Al2GaPN2 (P3m1)
functional: DFT (LDA)
unit cell volume: 79.96 Å³
number of atoms in the cell: 6
volume per atom: 13.33 Å³

ZnLa2O2 (I4/mmm)
functional: DFT-r2SCAN
unit cell volume: 219.8 Å³
number of formula units Z: 2

Zr3TiN4 (Pm-3m)
functional: DFT (LDA)
unit cell volume (8 atoms): 88.52 Å³

Mg3GeN (Pm-3m)
functional: DFT-r2SCAN
volume of the unit cell (5 atoms): 75.65 Å³

SnRhMnTi (F-43m)
functional: r2SCAN+rVV10
cell volume: 233.1 Å³
number of formula units Z: 4
volume per atom: 14.57 Å³

CsCl-type PdLi (Pm-3m)
functional: DFT-PBEsol
unit cell volume: 25.81 Å³
number of atoms in the cell: 2

SnSiGe2 (R3m)
functional: DFT-PBE
unit cell volume (hexagonal axes, 12 atoms): 311.4 Å³
volume per atom: 25.95 Å³

TaRh3H (Pm-3m)
functional: DFT-PBE
cell volume (Z = 1): 61.20 Å³
volume per atom: 12.24 Å³

Hg4CdTe5 (I-4m2)
functional: Stillinger-Weber (force field)
unit cell volume (20 atoms): 675.0 Å³
volume per atom: 33.75 Å³

HfCu2AgSe4 (I-42m)
functional: DFT-PBEsol
unit-cell volume (16 atoms): 369.7 Å³

Co2AgSeCl3 (R-3m)
functional: DFT-r2SCAN
conventional cell volume (hexagonal axes): 900.5 Å³
number of formula units Z: 6

Si3Ge (C2/m)
functional: HISS
cell volume (16 atoms): 327.5 Å³